First-principles data

DFT-r2SCAN gives CrSnSe3 (R-3) a density of states at the Fermi energy including spin-orbit interaction of 0.39 per eV per atom.
DFT-r2SCAN predicts that ScNbSnC (P-3m1) has a density of states at the Fermi energy including spin-orbit interaction of 0.56 per eV per atom.